r2SCAN+rVV10 run on KGaHf2O6 (0 1 0) (space group #63) finished: depth of the valence band maximum below the vacuum level in semilocal DFT = 5.19 eV, surface electron affinity (semilocal DFT) = 0.72 eV